Computed values

Compound & Space group & Theory & Result & measured \\
\hline
K$_{2}$SrCr$_{2}$O$_{8}$ & #166 & r2SCAN & theoretical density 3.42 g/cc; decomposition energy (negative if stable) -10 meV per atom; cohesive energy per atom 4.90 eV atom⁻¹ & - \\
Li$_{2}$Mg$_{3}$Ge$_{2}$ & #72 & r2SCAN & theoretical density 2.91 g/cc; decomposition energy (negative if stable) 19 meV per atom; cohesive energy per atom 2.64 eV atom⁻¹ & - \\
monoclinic gallium sesquisulfide & #9 & PBE & theoretical density 3.42 g/cc; decomposition energy (negative if stable) -21 meV per atom; cohesive energy per atom 3.56 eV atom⁻¹ & density = 3.74 g/cm³ (α, monoclinic), cohesive energy = 3.92 eV per atom (heats of formation) \\
CeIrSi$_{2}$ & #63 & r2SCAN & theoretical density 8.70 g/cc; decomposition energy (negative if stable) 6 meV per atom; cohesive energy per atom 6.11 eV atom⁻¹; DOS(E$_{F}$) 0.93 per eV per atom & - \\
La$_{2}$ReRuSi$_{2}$ & #115 & r2SCAN & theoretical density 7.83 g/cc; decomposition energy (negative if stable) 71 meV per atom; cohesive energy per atom 5.81 eV atom⁻¹; DOS(E$_{F}$) 0.90 per eV per atom & - \\
Os$_{2}$ZrAl & #225 & PBE & theoretical density 13.08 g/cc; cohesive energy per atom 7.02 eV atom⁻¹; DOS(E$_{F}$) 0.86 per eV per atom & - \\
Ni$_{4}$Hf$_{4}$S$_{11}$ & #164 & r2SCAN & theoretical density 5.59 g/cc; decomposition energy (negative if stable) 47 meV per atom; cohesive energy per atom 5.28 eV atom⁻¹; DOS(E$_{F}$) 0.28 per eV per atom & - \\
IrPdSi$_{2}$ & #123 & PBEsol & theoretical density 10.95 g/cc; avg. NN distance r$_{NN}$ 2.591 angstrom; length of lattice vector a 2.920 angstrom; c lattice constant 6.312 angstrom; average distance from the Ir site to its 8 nearest neighbors 2.582 angstrom & - \\
Sr$_{2}$H$_{2}$IBr & #99 & r2SCAN+rVV10 & theoretical density 4.50 g/cc; decomposition energy (negative if stable) 6 meV per atom; cohesive energy per atom 3.42 eV atom⁻¹ & - \\
NaB2F7 & C2/c & r2SCAN+rVV10 & theoretical density 2.21 g/cc; decomposition energy (negative if stable) 8 meV per atom; cohesive energy per atom 5.12 eV atom⁻¹ & - \\
RbBaBi & #194 & r2SCAN+rVV10 & theoretical density 5.77 g/cc; decomposition energy (negative if stable) -63 meV per atom; cohesive energy per atom 2.80 eV atom⁻¹ & - \\
Be$_{3}$Ga$_{2}$B$_{2}$S$_{9}$ & #1 & r2SCAN & theoretical density 2.99 g/cc; decomposition energy (negative if stable) 36 meV per atom; cohesive energy per atom 4.34 eV atom⁻¹ & - \\
NaRh$_{2}$O$_{3}$(OH) & #11 & r2SCAN & theoretical density 6.10 g/cc; cohesive energy per atom 4.37 eV atom⁻¹ & - \\
NaLi7Se4 & P-43m & PBEsol & theoretical density 2.839 g/cc; avg. NN distance r$_{NN}$ 2.609 angstrom; length of lattice vector a 6.097 angstrom; avg. distance from Li to its 4 NNs 2.628 angstrom; avg. distance from Na to its 4 NNs 2.734 angstrom & - \\
Tl$_{2}$PtI$_{6}$ & #14 & r2SCAN+rVV10 & theoretical density 7.00 g/cc; decomposition energy (negative if stable) -40 meV per atom; cohesive energy per atom 2.63 eV atom⁻¹ & - \\
VPt & #221 & PBE & theoretical density 13.39 g/cc; cohesive energy per atom 5.69 eV atom⁻¹; DOS(E$_{F}$) 1.84 per eV per atom & - \\
TbInS$_{3}$ & #63 & r2SCAN & theoretical density 5.75 g/cc & - \\
rhombohedral double perovskite lead scandium tantalate & - & r2SCAN & theoretical density 8.99 g/cc; decomposition energy (negative if stable) 10 meV per atom; cohesive energy per atom 6.04 eV atom⁻¹ & - \\
L12 LuAl$_{3}$ & - & r2SCAN+rVV10 & theoretical density 5.95 g/cc; decomposition energy (negative if stable) -45 meV per atom; cohesive energy per atom 4.41 eV atom⁻¹; DOS(E$_{F}$) 0.27 per eV per atom & - \\
Si$_{3}$As$_{4}$ & #215 & r2SCAN & theoretical density 4.22 g/cc; cohesive energy per atom 3.69 eV atom⁻¹ & - \\
K$_{4}$Li$_{2}$Hg$_{2}$S$_{5}$ & #44 & r2SCAN+rVV10 & theoretical density 3.49 g/cc; decomposition energy (negative if stable) 78 meV per atom; cohesive energy per atom 2.87 eV atom⁻¹ & - \\
CuAl & #198 & PBEsol & theoretical density 5.641 g/cc; avg. NN distance r$_{NN}$ 2.466 angstrom; length of lattice vector a 4.741 angstrom; average distance from the Cu site to its 7 nearest neighbors 2.540 angstrom & CuAl (η, C2/m): density = 5.31 g/cm³ \\
BeWN$_{2}$ & #160 & r2SCAN & theoretical density 10.34 g/cc; cohesive energy per atom 6.25 eV atom⁻¹ & - \\
Ta2WMo & Fm-3m & PBEsol & theoretical density 16.23 g/cc; DOS(E$_{F}$) 0.63 per eV per atom & - \\